Ba3Pd2Sn7 in Cmmm by DFT (r2SCAN) → density of states at the Fermi energy 0.55 per eV per atom
Zr4Rh3Ge in Pm by DFT (r2SCAN) → density of states at the Fermi energy 0.55 per eV per atom
Y2MnPt7P3 in I-4m2 by DFT (r2SCAN) → density of states at the Fermi energy 0.36 per eV per atom
Sc6AgC3 in P21/m by DFT (r2SCAN) → density of states at the Fermi energy 0.63 per eV per atom
CoNi in C2 by DFT (r2SCAN) → density of states at the Fermi energy 0.92 per eV per atom
NbV2Mo6 in P-1 by DFT (r2SCAN) → density of states at the Fermi energy 0.54 per eV per atom
LaPd2In5 in Immm by DFT (r2SCAN) → density of states at the Fermi energy 0.36 per eV per atom
Ca2MnPd9 in P4/mmm by DFT (r2SCAN) → density of states at the Fermi energy 0.74 per eV per atom